First-principles data

crystal	symmetry	method	result
LiInTe2	P3m1	PET-MAD-S 1.6 (machine-learned potential)	unit cell volume (4 atoms) 131.4 Å³; volume per atom 32.84 Å³
Al$_6$AsN$_2$P$_3$	P3m1	r2SCAN+SOC	unit cell volume 206.5 Å³; number of formula units Z 1